LaFeIrGe2 (I-4m2) by r2SCAN -> EFG tensor eigenvalue Vzz for Ge 8.12 ×10²¹ V/m², electric field gradient asymmetry η at the germanium nucleus 0.24, magnitude of e²qQ/h at the Ge site 38.5 MHz, Ge NQR frequency ν_NQR (highest line) 6.39 MHz